Computed values

Crystal	Case	Theory	Remark	Result
stibiocolumbite (NbO4Sb)	Nb vacancy (V_Nb)	r2SCAN with HSE06 band edges	further charges may be stable	charge-state transition level (3+/-) referenced to the VBM 1.10 eV; charge-state transition level (3+/-) under the CBM 2.63 eV; charge-state transition level (-/3-) referenced to the VBM 1.10 eV; charge-state transition level (-/3-) under the CBM 2.63 eV; charge-state transition level (3-/5-) referenced to the VBM 1.55 eV; charge-state transition level (3-/5-) under the CBM 2.18 eV
α-PbO2-type GeO2	Ge vacancy (V_Ge)	r2SCAN with HSE06 band edges	further charges may be stable	charge-state transition level (3-/4-) referenced to the VBM 2.95 eV; charge-state transition level (3-/4-) under the CBM 1.03 eV